Simulation summary

| formula | symmetry | case | functional | result |
|---|---|---|---|---|
| Al1 Br1 Ca2 O3 | #129 | - | DFT (r2SCAN) | total magnetic moment per atom 0.00 μB per atom |
| Cu2 La2 O2 Se1 Te1 | #99 | p-type transport | r2SCAN + spin-orbit coupling | Seebeck coefficient at 300 K and a carrier concentration of 1e+18 cm⁻³ 456 μV K⁻¹; Seebeck coefficient at 300 K and a carrier concentration of 1e+19 cm⁻³ 265 μV K⁻¹; Seebeck coefficient at 300 K and a carrier concentration of 1e+20 cm⁻³ 116 μV K⁻¹; Seebeck coefficient at 300 K and a carrier concentration of 1e+21 cm⁻³ 47 μV K⁻¹ |